Computed values

OF2 [P42/mnm]
functional: vdW-DF3-opt2
conventional cell volume: 77.92 Å³
number of formula units Z: 2

CsScSe5U [Cmcm]
functional: r²SCAN+rVV10
cell volume (Z = 4): 918.4 Å³

CoNiSe8V4 [P-1]
functional: r²SCAN
volume of the unit cell: 238.1 Å³
number of formula units Z: 1
volume per atom: 17.01 Å³

GaInSe2 [P4/mmm]
functional: HISS
unit cell volume (4 atoms): 91.13 Å³

Fr(NH3)2NH2 [C2221]
functional: r²SCAN+rVV10
unit cell volume (48 atoms): 521.8 Å³

GaIn4LuN6 [C2/m]
functional: PET-OMAD-S (machine-learned potential)
unit-cell volume (Z = 2): 291.5 Å³

BaLiTe3Y [Cmcm]
functional: GGA-PBEsol
cell volume V (Z = 4): 743.8 Å³

Ag2As5Ge4P [P1]
functional: r²SCAN
unit cell volume: 279.9 Å³
number of atoms in the cell: 12

O10Si2SnSr2Zr [P-1]
functional: r²SCAN
unit cell volume (Z = 1): 211.7 Å³

B2C4La [Pm]
functional: r²SCAN
unit cell volume: 79.94 Å³
number of atoms in the cell: 7
volume per atom: 11.42 Å³

NZr [F-43m]
functional: PET-OMat-S (machine-learned potential)
volume of the conventional unit cell: 122.9 Å³
number of atoms in the cell: 8

Ba2GaNbO6 [Fm-3m]
functional: vdW-DF-C09
volume of the unit cell (40 atoms): 523.5 Å³
volume per atom: 13.09 Å³